Simulation summary

Compound  Space group  Theory  Remark  Result
SrEuAg2Cu2Ge4  C222  PBEsol+U+SOC  another spin order may be lower  net moment 6.94 μB per formula unit
fluorite-type LaH2  -  rev-vdW-DF2  -  net magnetic moment 0.00 μB per formula unit
tetragonal LaCrCl5F  I4mm  optPBE-vdW  another spin order may be lower  magnetic moment per formula unit 3.00 μB
tetragonal KCuF2  I41/amd  HSE  -  magnetic moment 0.00 μB/formula unit
orthorhombic TiCo3CuAl  Amm2  GGA-PBEsol  another spin order may be lower  magnetic moment 1.35 μB/formula unit
tetragonal NaMnSe2  I-4m2  DFT-LDA  another spin order may be lower  total magnetic moment 4.0 μB/formula unit
monoclinic Rh2SiSe3  Pm  r2SCAN+rVV10  -  total magnetic moment 0.00 μB/formula unit
LiScTeSe  P3m1  r²SCAN  -  net magnetic moment 0.00 μB per formula unit
orthorhombic CrTiO4  Cmmm  r²SCAN  -  net moment 2.00 μB per formula unit
triclinic Co4PdPt5Ni2  P1  GGA-PBEsol  another spin order may be lower  total magnetic moment per formula unit 10.62 μB
titanite-type CaAlTaO5  -  r²SCAN  -  net magnetic moment 0.00 μB/formula unit
tetragonal NiFeO2  I41/amd  r2SCAN+U  -  magnetic moment 2.0 μB/formula unit
tetragonal CaCo4P2  P42/mnm  r²SCAN  -  total magnetic moment 0.00 μB per formula unit
MnRhCoGe  F-43m  r2SCAN+SOC  -  total magnetic moment 5.05 μB per formula unit
1T-VTe2  -  HSEsol  other calculations of this phase find no net moment  net magnetic moment per formula unit 1.46 μB
tetragonal HoRh2P2  P4/nmm  r²SCAN  4f moments left out  total magnetic moment 0.00 μB per formula unit
VCl3  C2/m  rVV10  another spin order may be lower  net moment per formula unit 2.0 μB
tetragonal NbCoNiSi2  I-4m2  WC  -  total magnetic moment 0.30 μB/formula unit
orthorhombic Ag2TiSe3  Cmc21  r2SCAN+rVV10  -  net magnetic moment 0.00 μB per formula unit
MoF5  C2/m  GGA-PBEsol  it relaxed far from the starting structure  total spin moment 0.00 μB/formula unit
orthorhombic BaAgPb4  Cmcm  r2SCAN+rVV10  -  magnetic moment 0.00 μB/formula unit
tetragonal SrIrSn3  I4mm  GGA-PBE  -  total spin moment 0.00 μB/formula unit
Na2MnTiS4  P2/m  r²SCAN  the magnetic order is undecided  total spin moment 5.00 μB per formula unit
monoclinic BaSnSb2S6  Cc  r²SCAN  -  magnetic moment 0.00 μB/formula unit
cubic Ti6AlGeH2  Fm-3m  GGA-PBEsol  -  total spin moment 0.00 μB per formula unit
triclinic Cs2Hg3Ge2S8  P-1  r2SCAN+rVV10  -  magnetic moment 0.00 μB/formula unit
tetragonal CdIn2SnN4  I-42m  HSE06+D3  -  net moment 0.00 μB per formula unit
orthorhombic Ni2MnS4  Imma  r²SCAN  -  net moment 3.0 μB/formula unit
cubic Mo3Ni20B6  Fm-3m  GGA-PBEsol  -  magnetic moment 0.00 μB per formula unit
monoclinic Co3FeSe8  P2/m  r2SCAN+rVV10  -  magnetic moment 3.0 μB per formula unit
orthorhombic LuNiP2  Cmmm  GGA-PBE  -  net moment 0.00 μB per formula unit
orthorhombic La3Mg4Si4  Immm  r²SCAN  -  net moment 1.0 μB/formula unit